Computed values

formula	symmetry	method	remark	result
TlY2F7	C2/m	DFT (PBE)	-	total spin moment per formula unit 0.00 μB
triclinic Bi2CoPd3O8 (bismuth cobalt palladium oxide)	P-1	r2SCAN+U	-	total magnetic moment per formula unit 0.00 μB
trigonal WRe3ON7H4	P3m1	r2SCAN+rVV10	-	total magnetic moment 0.00 μB/formula unit
cubic BaNi4In intermetallic	F-43m	DFT (r2SCAN)	-	M_tot per f.u. 0.9 μB
monoclinic MnFe2Ni8 intermetallic	C2/m	DFT (r2SCAN)	another spin order may be lower	total magnetic moment 14.68 μB/formula unit
orthorhombic Sc3SbTe3	Pmmm	DFT (r2SCAN)	-	total magnetic moment 0.00 μB/formula unit
orthorhombic PdGeS	Pca21	DFT (r2SCAN)	-	magnetic moment 0.00 μB per formula unit
monoclinic La3NdGa4O12 (lanthanum neodymium gallium oxide)	Pm	hybrid DFT (HSE06)	4f moments left out	net magnetic moment 0.00 μB/formula unit